DFT results

Compound  Space group  Theory  Result
SrAg2VS4  I222  r2SCAN  conventional cell volume 354.9 Å³; number of formula units Z 2; volume per atom 22.18 Å³
Mn3Sr2Ge5  #72  PBE  conventional cell volume (40 atoms) 797.6 Å³; volume per atom 19.94 Å³
NbNd2KO6  #14  r²SCAN+rVV10  conventional cell volume (Z = 2) 298.2 Å³
VWNbSi6  #42  MACE-MPA-0 (machine-learned potential)  conventional cell volume 488.6 Å³; number of formula units Z 4